Calculated properties

K2UB2O7 in C2/c by HSE06 hybrid DFT → calculated band-gap energy 4.25 eV
Sn4InPd3Sr2 in #115 by r2SCAN meta-GGA → Sn 5s electron count per atom (filled states) 1.5, barycentre of the filled part of the Sn 5s band referenced to the Fermi energy -7.49 eV, Sn 5p electron count per atom (filled states) 3.0, barycentre of the filled part of the Sn 5p band referenced to the Fermi energy -2.74 eV
ZnMgSe2 in #8 by r²SCAN+rVV10 → magnesium phonon band centre 257 cm^-1, zinc phonon band centre 144 cm^-1, selenium phonon band centre 149 cm^-1
BaMo2O14P3 in #9 by r²SCAN+U and HSE06 (remark: signs depend on the cell's orientation) → piezoelectric constant e11 0.19 C m⁻², piezoelectric constant e12 0.04 C m⁻², piezoelectric constant e13 -0.03 C m⁻², piezoelectric constant e15 0.06 C m⁻², piezoelectric constant e24 -0.07 C m⁻², piezoelectric constant e26 0.14 C m⁻²
CsCl-type RuTi, [111] axis strained uniaxially by -0.5% by SCAN+rVV10 → optical reflectivity at a wavelength of 589 nm 59.02 %, refractive index at 589 nm 5.864, extinction coefficient at 589 nm 3.183, refractive index at 193 nm 0.896, extinction coefficient at 193 nm 2.942
C4H20Cl6Ir2O6 in #2, +1.6% equibiaxial strain in (001), other strain components zero by r²SCAN+D3(BJ)-ATM → strain energy per atom 0.549 meV/atom, mean in-plane normal stress in the tension-positive convention 0.472 GPa
AlAgPtRh in #216 by DFT-LDA → D(E) averaged from about 0.2 eV below to about 0.2 eV above EF 0.617 states/eV per atom, mean Fermi speed 4.242 10⁵ m/s
Cu4CaAs2 in #136 by r2SCAN meta-GGA → Cu 3d electron count per atom (filled states) 9.8, barycentre of the filled part of the Cu 3d band referenced to the Fermi energy -3.28 eV, As 4s electron count per atom (filled states) 1.7, barycentre of the filled part of the As 4s band referenced to the Fermi energy -11.80 eV, As 4p electron count per atom (filled states) 4.5, barycentre of the filled part of the As 4p band referenced to the Fermi energy -3.83 eV
Ta3Bi7O18 in #1 by r2SCAN meta-GGA → elastic stiffness constant C11 179 GPa, elastic stiffness constant C12 68.3 GPa, elastic stiffness constant C13 41.0 GPa, elastic stiffness constant C22 260 GPa, elastic stiffness constant C23 45.6 GPa, elastic stiffness constant C33 128 GPa
α-alumina, Ga_Al-C_Al associate by HSE06 hybrid DFT → metastable trap level Et − Ev (1+/0) 4.78 eV, metastable trap depth Ec − Et (1+/0) 3.33 eV, metastable trap level Et − Ev (2-/3-) 5.83 eV, metastable trap depth Ec − Et (2-/3-) 2.27 eV
SrMg2Rh2 in I4/mmm by r2SCAN meta-GGA → bulk modulus K 70 GPa
ZnIr3Ni4 in #12, 193Ir Mössbauer spectrum by r2SCAN meta-GGA → average Mössbauer isomer shift (IS) referenced to iridium metal 0.51 mm/s
MoTaCN in #44 by r2SCAN meta-GGA → enthalpy of formation -0.71 eV per atom
MnFeInGa in Pmmm by PBEsol+DMFT → max. long-lived d moment (PM state) 2.957 μB, maximum instantaneous local moment of a d shell 3.237 μB
AuPd3Fe2 in #123 by r2SCAN meta-GGA → bulk modulus K 172 GPa
In2Nb3S6 in R32 by r2SCAN meta-GGA → bulk modulus K 31 GPa
Z-phase CrNbN, biaxially strained by -0.8% in the (100) plane by HSE06 hybrid DFT → D(E) averaged from about 0.2 eV below to about 0.2 eV above EF 0.270 states/eV per atom
Sr2ZrTiO6 in C2/m by r²SCAN+D3(BJ)-ATM → atomic volume 12.8 Å^3/atom
CrV5 in #65 by r2SCAN meta-GGA → bare Drude plasma energy 6.26 eV, minimum unscreened plasma energy over polarizations 5.87 eV, energy of the lowest plasmon mode 10.53 eV, total solar absorptance of an opaque surface 37 %, visible light transmittance of a 10 nm film 18 %, spectral width of the hyperbolic regime 0.00 eV
ScMgAuGa in F-43m by r2SCAN meta-GGA → bulk modulus K 90 GPa
Fe2EuP2 in #139 by r2SCAN meta-GGA → real part of the relative permittivity at 633 nm 3.4, Im(ε) at 633 nm 20
BiCoTi in #216, (110) surface, NM calculation by DFT (PBEsol) → specific surface energy 1.64 J/m2
TiTaV2O6 in P1 by r²SCAN+U → upper limit of the energy barrier to polarisation reversal 260 meV/atom
CaB5O7F3 in Cmc21 by r2SCAN meta-GGA (remark: signs depend on the cell's orientation) → Pockels tensor component r51 1.43 pm/V, Pockels tensor component r13 1.20 pm/V, Pockels tensor component r33 -0.74 pm/V, Pockels tensor component r42 -0.33 pm/V, Pockels tensor component r23 -0.08 pm/V
HfSn2Te6 in #12 by rVV10 → mass density 6.654 g/cm³, avg. NN distance rNN 2.982 Å, lattice parameter along the a axis 14.54 Å, b 4.125 Å, lattice parameter c 9.946 Å, conventional-cell β 98.64 °
Y2In in P63/mmc by r2SCAN meta-GGA → average Y Bader charge 1.20 e, average In Bader charge -2.40 e
ZrHfCa2O6 in #14 by r2SCAN meta-GGA → high-frequency dielectric constant 4.17, ionic dielectric constant 28.6, index of refraction 2.04, Δn 0.018, reflectivity below the band gap 0.118, optical polarizability 15.7 Å³ per formula unit
Ni4SrAs2 in #166 by r2SCAN meta-GGA → D(EF) 0.59 per eV per atom
copper tungstate in #14 by r2SCAN meta-GGA → distance to the convex hull 94 meV/atom, cohesive energy 5.58 eV per atom, mass density 7.86 g/cm³, DFT+SOC formation energy -1.697 eV per atom [experiment: CuWO4 (P-1): density 7.5 g/cm³ (298 K), formation enthalpy -1105 kJ/mol, or -1.9088 eV/atom (298 K)]
InAgP2Se6 in #163, point defect Mg_Ag, 1/4 substitution by HSE06+D3(BJ) (remark: doubtful) → calculated largest eigenvalue gap in the neighborhood of the Fermi level 0.965 eV
Sr6SeS5 in #12, point defect H_i, at the chemical potential limit most favorable to the defect by r²SCAN+rVV10 with HSE06 band edges → formation energy ΔEf with the Fermi level at the center of the bandgap 1.70 eV
In2Sc3Y3 in #47 by r2SCAN meta-GGA → enthalpy of formation -0.33 eV per atom